First-principles data

In4Al2As3Sb3 (space group P3m1) was studied in DFT-PBEsol, where its unit-cell volume equals 353.2 Å³ and its number of atoms in the cell equals 12.
Within DFT (LDA), chalcopyrite BeSiAs2 is found to have a unit-cell volume (16 atoms) of 294.0 Å³.
Within r2SCAN+rVV10, tetragonal SnNiSrGe2 (space group I4mm) is found to have a unit-cell volume of 206.4 Å³ and a number of formula units Z of 2.
Within AM05, cubic SrRuO3 (space group Pm-3m) is found to have a unit-cell volume of 59.87 Å³ and a number of formula units Z of 1.
Within r2SCAN+D3(BJ)-ATM, monoclinic C2N2O6S2 (space group C2/c) is found to have a unit-cell volume of 620.5 Å³ and a number of atoms in the cell of 48.
Rb3ScCl6 (space group Fm-3m) was studied in r2SCAN+rVV10, where its unit-cell volume (Z = 4) equals 1319 Å³.
cubic KAsF6 (space group F-43m) was studied in PBE0, where its unit-cell volume equals 593.6 Å³ and its number of formula units Z equals 4.
rhombohedral Hf3C2 (space group R-3m) was studied in DFT-r2SCAN, where its unit-cell volume (hexagonal axes, 15 atoms) equals 223.5 Å³.
Within DFT (LDA), tetragonal InZrSc2O (space group P4/mmm) is found to have a unit-cell volume of 83.58 Å³, a number of formula units Z of 1 and a volume per atom of 16.72 Å³.
Within DFT-PBEsol, tetragonal NiCoSi4 (space group P4/mmm) is found to have a unit-cell volume of 75.87 Å³, a number of formula units Z of 1 and a volume per atom of 12.65 Å³.
Within PET-OMat-S (machine-learned potential), cubic perovskite RbPbCl3 (space group Pm-3m) is found to have a unit-cell volume (5 atoms) of 186.2 Å³.
tetragonal Ni2AsBr (space group P-4m2) was studied in MACE-MPA-0 (machine-learned potential), where its unit-cell volume (Z = 1) equals 75.99 Å³.
Within CHGNet 0.3.0 (machine-learned potential), tetragonal AlGaZnS4 (space group I-4) is found to have a unit-cell volume (Z = 2) of 304.7 Å³.
Within DFT-HSE06, triclinic Ga3AlMg2S4Se4 (space group P1) is found to have a unit-cell volume of 336.9 Å³ and a number of formula units Z of 1.
Within MACE-MPA-0 (machine-learned potential), Cr3N2 (space group R-3m) is found to have a unit-cell volume (hexagonal axes, Z = 3) of 133.0 Å³.
tetragonal AuRu2Hf3 (space group P4/mmm) was studied in DFT-r2SCAN, where its unit-cell volume equals 106.5 Å³ and its number of atoms in the cell equals 6.